First-principles data

DFT-r2SCAN gives CsPd2F5 (Imma) a single-axis rms displacement u_rms (Cs, 0 K) of 0.050 Å, a single-axis rms displacement u_rms (Pd, 0 K) of 0.039 Å and a single-axis rms displacement u_rms (F, 0 K) of 0.070 Å.
r2SCAN+rVV10 predicts that YInSeS (P-6m2) has a single-axis rms displacement u_rms (Y, 0 K) of 0.040 Å, a single-axis rms displacement u_rms (In, 0 K) of 0.062 Å, a single-axis rms displacement u_rms (Se, 0 K) of 0.044 Å and a single-axis rms displacement u_rms (S, 0 K) of 0.054 Å.
DFT-r2SCAN gives LaYO2(O2) (Cm) a single-axis rms displacement u_rms (La, 0 K) of 0.031 Å, a single-axis rms displacement u_rms (Y, 0 K) of 0.035 Å and a single-axis rms displacement u_rms (O, 0 K) of 0.058 Å.
DFT-r2SCAN gives YCr2Si2 (I4/mmm) a single-axis rms displacement u_rms (Y, 0 K) of 0.037 Å, a single-axis rms displacement u_rms (Cr, 0 K) of 0.042 Å and a single-axis rms displacement u_rms (Si, 0 K) of 0.048 Å.